Calculated properties

O₄SiSn [#88] was studied in rigid-ion Morse (force field), where its conventional cell volume equals 243.5 Å³, its number of formula units Z equals 4 and its volume per atom equals 10.14 Å³.